First-principles data

| formula | space group | method | remark | result |
|---|---|---|---|---|
| InGa3Sb4 | I-43m | r2SCAN+rVV10 | - | net moment per formula unit 0.00 μB |
| FeBr2 (iron(II) bromide) | Pnnm, #58 | HSE06+D3 | - | magnetic moment per formula unit 0.00 μB |
| SrLaBr5 | P63/m, #176 | r²SCAN | - | magnetic moment 0.00 μB per formula unit |
| V2PAsS6 | Cm, #8 | PBE+D3(BJ) | another spin order may be lower | total spin moment 4.0 μB per formula unit |
| Lu2HfO4Br2 | I4/mmm, #139 | GGA-PBE | - | magnetic moment per formula unit 0.00 μB |
| MgMn3SeTe3 | Amm2, #38 | GAM | not the ground state | total spin moment per formula unit 15.00 μB |
| Rh4Fe | I4/m, #87 | v2-sregTM | not the ground state | total magnetic moment per formula unit 3.67 μB |
| FeCo3Al2 | P4/mmm | r²SCAN | - | total magnetic moment 5.24 μB/formula unit |
| ICl | P63/m | r2SCAN+D4 | - | total magnetic moment 0.00 μB/formula unit |
| Lu2O2Se (lutetium oxyselenide) | P63/mmc, #194 | r²SCAN | - | net moment per formula unit 0.00 μB |
| Ba3YB3N6 | R-3m | GGA-PBE | - | magnetic moment 0.00 μB per formula unit |
| PbMgO3 | R-3, #148 | r²SCAN | - | net magnetic moment 0.00 μB/formula unit |
| MnCoSn | I4mm, #107 | GGA-PBEsol | another spin order may be lower | magnetic moment per formula unit 4.6 μB |
| Th2ReTe | P63/mmc, #194 | GGA-PBE | - | net moment m per formula unit 0.00 μB |
| Cs2VF4 | I4/mmm, #139 | r2SCAN+D3(BJ) | - | net moment m per formula unit 0.00 μB |
| La2MnPt4Ge3 | P-4m2 | r²SCAN | - | net moment m per formula unit 0.00 μB |